Zn₂PBr in I4̄2d, no. 122, Br_P⁰, 32 atoms per supercell
functional: r²SCAN
mean outward relaxation of the nearest neighbours around the defect: 0.347 angstrom
maximum displacement of a host atom from its unrelaxed position: 0.425 angstrom

crystalline Tl on amorphous Al2O3
functional: r²SCAN with HSE06 band edges
remark: a learned potential made the glass; doubtful
Schottky barrier to the valence band: 4.513 eV

MoMnGe in I4/mmm
functional: r²SCAN
real part of the dielectric function at 633 nm: 4.8
imaginary part of the relative permittivity at 633 nm: 17

Ti₂MoHfN₄ in Pmmm, no. 47
functional: r²SCAN
calculated E_gap: 0.00 eV

La₃NS₃ in Pnma, no. 62, (1 0 0) facet, LaS-terminated, with S beneath
functional: r²SCAN
directionally averaged tensile surface stress: 1.0 N/m

Pd5Ge in Cmmm
functional: r²SCAN
reflectance at a wavelength of 450 nm: 57 %
reflectance at a wavelength of 550 nm: 60 %
reflectance at a wavelength of 633 nm: 64 %
reflectance at a wavelength of 650 nm: 65 %

OsGdNa₂O₆ in C2/m, no. 12
functional: r²SCAN
Gd-projected spin moment magnitude from a calculation with spin-orbit coupling: 6.80 Bohr magnetons
Os-projected spin moment magnitude from a calculation with spin-orbit coupling: 0.27 Bohr magnetons

AlZrHf₆ in Amm2, no. 38
functional: r²SCAN
volume-specific absorption cross-section σ_abs/V of a small sphere in H₂O (400–700 nm): 17 μm²/μm³
volume-specific absorption cross-section σ_abs/V of a small sphere in H₂O (700–1350 nm): 4.4 μm²/μm³

TiIrAl in P-62m
functional: r²SCAN
density of electronic states g(E) within roughly 0.2 eV on either side of the Fermi level: 0.252 states/eV per atom

AlPtSm in Pnma, no. 62
functional: r²SCAN
shear modulus μ: 34 GPa
E-modulus: 93 GPa

ZrHfO₄ in Pc, no. 7, La_Zr-Al_Hf pair, alloy in an ordered configuration
functional: HSE
remark: Al_Hf–La_Zr can rearrange into a lower defect
net spin moment at charge -2: 0 Bohr magnetons

ZnCaSrP₂ in Cmc2₁, no. 36, Li_Sr, Δμ at the growth limit of lowest defect ΔHf
functional: r²SCAN with HSE06 band edges
ΔHf (EF = E_VBM + Eg/2): 0.99 eV

GaBaIO₆ in P312, no. 149
functional: r²SCAN
11 component of the elastic stiffness tensor in Voigt notation: 201 GPa
12 component of the elastic stiffness tensor in Voigt notation: 91.7 GPa
13 component of the elastic stiffness tensor in Voigt notation: 52.5 GPa
33 component of the elastic stiffness tensor in Voigt notation: 125 GPa
44 component of the elastic stiffness tensor in Voigt notation: 37.3 GPa
15 component of the elastic stiffness tensor in Voigt notation: -17.7 GPa

Ga₃RuTm in Pm3̄m, no. 221
functional: r²SCAN
superconducting Tc at mu* = 0.10 in the absence of 4f moments: 0.31 K
superconducting Tc at mu* = 0.16 in the absence of 4f moments: 0.00 K

Ag₄Br₅Cl₂ in P1̄, no. 2
functional: r²SCAN+rVV10
ΔEf: -0.35 eV atom⁻¹

InLaSe₂ in Amm2, no. 38, holes
functional: HSE06 + spin-orbit coupling
highest power factor normalised by the relaxation time at 300 K: 5.1 ×10¹⁰ W/(m K² s)
highest power factor normalised by the relaxation time at 600 K: 19 ×10¹⁰ W/(m K² s)
highest power factor normalised by the relaxation time at 900 K: 39 ×10¹⁰ W/(m K² s)

α-UH₂O₄, (100) in-plane biaxial strain of +1%
functional: SevenNet-l3i5 (machine-learned potential)
energy relative to the unstrained structure: 0.577 meV/atom
average in-plane normal stress (+ tensile, − compressive): 0.807 GPa

Au₂PdMg₄ in R3̄m, no. 166
functional: r²SCAN
11 component of the elastic stiffness tensor in Voigt notation: 127 GPa
12 component of the elastic stiffness tensor in Voigt notation: 61.3 GPa
13 component of the elastic stiffness tensor in Voigt notation: 52.2 GPa
33 component of the elastic stiffness tensor in Voigt notation: 124 GPa
44 component of the elastic stiffness tensor in Voigt notation: 37.4 GPa
14 component of the elastic stiffness tensor in Voigt notation: -2.3 GPa

GaNb₃ in Pmmn, no. 59
functional: r²SCAN
density of electronic states g(E) within roughly 0.2 eV on either side of the Fermi level: 0.751 states/eV per atom

AuYb₃O₆ in P1̄, no. 2
functional: r²SCAN
volume per atom: 13.0 Å³ per atom

monoclinic WNiO₄
functional: r²SCANh
ΔEf: -2.08 eV atom⁻¹
experiment: formation enthalpy -1128 kJ/mol (298 K)

3C-SiC, La_Si
functional: HSE
zero-phonon line (ZPL) for hole capture at q = -1: 1.35 eV
Franck–Condon shift for hole capture at charge -1: 0.49 eV
average phonon energy ⟨ħω⟩ for hole trapping at a defect of charge -1: 58 meV
lower limit on the Huang–Rhys factor for hole capture by a center of charge -1: 8.5
classical barrier for nonradiative hole capture in charge state -1: 0.38 eV
peak emission energy Eem for hole capture at charge -1 (if radiative): 0.86 eV

BiRhS in P213
functional: HSE06 + spin-orbit coupling
intrinsic electrical conductivity divided by the relaxation time at 600 K: 0.014 ×10¹⁸ per Ω m s
intrinsic electrical conductivity divided by the relaxation time at 900 K: 0.27 ×10¹⁸ per Ω m s

ZnGaInO₄ in P2/m, no. 10, Zn_Ga-N_O pair, alloy in an ordered configuration
functional: r²SCAN
(-2/-1) thermodynamic transition level above the valence band edge: 1.77 eV